First-principles data

Calculations on rhombohedral LuNaS2 [R-3m] with r2SCAN shifted to the HSE06 gap yield an ordinary index no at 589 nm (E ⊥ c) of 2.36 and an index of refraction along c at a wavelength of 589 nm of 2.22. Calculations on rhombohedral PbRaF6 [R-3] with DFT (r2SCAN) yield an E_above_hull of 0.0 meV/atom, a cohesive energy of the solid of 4.14 eV atom⁻¹, a ρ of 7.14 g cm⁻³ and a DFT+SOC formation energy of -2.908 eV atom⁻¹. With DFT (r2SCAN), we obtain for tetragonal Pd2NbTi [P4/mmm] an interband part of Im ε(ω) at a photon energy of 3 eV of 14 and an interband part of Im ε(ω) at a photon energy of 5 eV of 10. Calculations on a (010)-oriented surface of triclinic ZnK4SeS2 [P-1] with DFT (r2SCAN) yield a surface ionization potential (IP) of 3.02 eV. Calculations on triclinic W2V3Cr3Li4O16 [P1] with r2SCAN+U yield a 3d orbital population per Cr atom (occupied states) of 4.1, an occupied Cr 3d band center relative to the valence band maximum of -3.21 eV, a 3d orbital population per V atom (occupied states) of 3.1, an occupied V 3d band center relative to the valence band maximum of -2.52 eV, a 5d orbital population per W atom (occupied states) of 3.2 and an occupied W 5d band center relative to the valence band maximum of -5.40 eV. Calculations on LaAu3Al2 [Cmcm] with DFT (r2SCAN) yield a DOS(EF) (with SOC) of 0.41 per eV per atom. Calculations on a disordered solid solution of Mo0.738Cr0.262Si2 [P6_222] with DFT (r2SCAN) yield a ΔE_mix of 16.3 meV/atom, an interaction parameter Ω of 0.253 eV per shared site, a ρ of 6.04 g cm⁻³ and a (V − V_Vegard)/V_Vegard of 0.5 %. With DFT (r2SCAN), we obtain for PbSb2O6-type SrSb2O6 [P-31m] (at 300 K) a lattice thermal conductivity along the a axis within a single 100 nm grain of 8.7 W/(m·K), an intragrain lattice thermal conductivity along b for a grain size of 100 nm of 8.7 W/(m·K) and a lattice contribution to the thermal conductivity along c within one grain of size 100 nm of 3.3 W/(m·K). Calculations on hexagonal MgY2N [P6_3/mmc] with DFT (r2SCAN) yield a ⟨q_Bader⟩(Y) of 1.38 e, a ⟨q_Bader⟩(Mg) of -0.68 e and a ⟨q_Bader⟩(N) of -2.08 e. Calculations on ErVO4 [I41/a] (at 300 K) with DFT (r2SCAN) yield an upper cut-off frequency enclosing 50% of the integrated spectral thermal conductivity κ(ω) of 63 cm-1 and an upper cut-off frequency enclosing 90% of the integrated spectral thermal conductivity κ(ω) of 243 cm-1. With DFT (r2SCAN), we obtain for the (001) surface of Ti3W [P21/m] a WF of 3.24 eV. Calculations on electrons in InP3O9 [Cc] with HSE06+SOC yield a highest power factor normalised by the relaxation time at 300 K of 3.1 ×10¹⁰ W/(m K² s), a highest power factor normalised by the relaxation time at 600 K of 8.6 ×10¹⁰ W/(m K² s) and a highest power factor normalised by the relaxation time at 900 K of 15 ×10¹⁰ W/(m K² s). Calculations on monoclinic Ba7B4S13 [C2/c] with r2SCAN+rVV10 yield a 5p orbital population per Ba atom (occupied states) of 6.0, an occupied Ba 5p band center relative to the valence band maximum of -11.73 eV, a 2p orbital population per B atom (occupied states) of 2.3, a 3p orbital population per S atom (occupied states) of 4.9 and an occupied S 3p band center relative to the valence band maximum of -1.72 eV. With hybrid DFT (HSE06), we obtain for the (010) surface of PtGeSb [P21/c] (6.4 Å film) a calculated lowest direct bandgap of 0.658 eV. Calculations on rhombohedral PaSc3Na3Se8 [R-3m] with r2SCAN+rVV10 yield a magnetic moment per atom of 0.00 μB per atom. With DFT (r2SCAN), we obtain for beta-WLa2O6 a binding energy per atom relative to free atoms (SOC included) of 6.86 eV atom⁻¹.